Calculated properties

* a-ZrO$_{2}$-TiO$_{2}$-Y$_{2}$O$_{3}$ (molar ratio 63.7:24.6:11.7): r2SCAN+rVV10 (remark: a learned potential made the glass) phonon heat capacity C$_{v}$(500 K) in the harmonic approximation 0.579 J/g·K, phonon heat capacity C$_{v}$(600 K) in the harmonic approximation 0.598 J/g·K
* a-HfO$_{2}$-Sc$_{2}$O$_{3}$-Al$_{2}$O$_{3}$-La$_{2}$O$_{3}$ (molar ratio 64.9:15.5:12.8:6.8): r2SCAN+rVV10 (remark: a learned potential made the glass) phonon heat capacity C$_{v}$(500 K) in the harmonic approximation 0.424 J/g·K, phonon heat capacity C$_{v}$(600 K) in the harmonic approximation 0.439 J/g·K
* amorphous Fe76B13Zr11: r2SCAN (remark: a learned potential made the glass) phonon heat capacity C$_{v}$(100 K) in the harmonic approximation 0.229 J/g·K, phonon heat capacity C$_{v}$(150 K) in the harmonic approximation 0.314 J/g·K, phonon heat capacity C$_{v}$(200 K) in the harmonic approximation 0.362 J/g·K, phonon heat capacity C$_{v}$(250 K) in the harmonic approximation 0.391 J/g·K, phonon heat capacity C$_{v}$(300 K) in the harmonic approximation 0.409 J/g·K, phonon heat capacity C$_{v}$(400 K) in the harmonic approximation 0.429 J/g·K
* a-Al$_{0.39}$Si$_{0.31}$Hf$_{0.21}$Zr$_{0.09}$O$_{0.83}$N$_{0.65}$: r2SCAN+rVV10 (remark: a learned potential made the glass) phonon heat capacity C$_{v}$(500 K) in the harmonic approximation 0.589 J/g·K, phonon heat capacity C$_{v}$(600 K) in the harmonic approximation 0.620 J/g·K
* a-Se$_{43}$Ge$_{37}$In$_{20}$: r2SCAN+rVV10 (remark: a learned potential made the glass) phonon heat capacity C$_{v}$(100 K) in the harmonic approximation 0.215 J/g·K, phonon heat capacity C$_{v}$(150 K) in the harmonic approximation 0.253 J/g·K, phonon heat capacity C$_{v}$(200 K) in the harmonic approximation 0.270 J/g·K, phonon heat capacity C$_{v}$(250 K) in the harmonic approximation 0.280 J/g·K, phonon heat capacity C$_{v}$(300 K) in the harmonic approximation 0.285 J/g·K, phonon heat capacity C$_{v}$(400 K) in the harmonic approximation 0.290 J/g·K
* a-ZrO$_{2}$-SiO$_{2}$-HfO$_{2}$ (molar ratio 51:35:14): r2SCAN+rVV10 (remark: a learned potential made the glass) phonon heat capacity C$_{v}$(100 K) in the harmonic approximation 0.178 J/g·K, phonon heat capacity C$_{v}$(150 K) in the harmonic approximation 0.276 J/g·K, phonon heat capacity C$_{v}$(200 K) in the harmonic approximation 0.354 J/g·K, phonon heat capacity C$_{v}$(250 K) in the harmonic approximation 0.414 J/g·K, phonon heat capacity C$_{v}$(300 K) in the harmonic approximation 0.461 J/g·K, phonon heat capacity C$_{v}$(400 K) in the harmonic approximation 0.525 J/g·K
* Zr$_{71}$Au$_{19}$Cu$_{10}$ amorphous alloy: r2SCAN (remark: a learned potential made the glass) phonon heat capacity C$_{v}$(500 K) in the harmonic approximation 0.227 J/g·K, phonon heat capacity C$_{v}$(600 K) in the harmonic approximation 0.228 J/g·K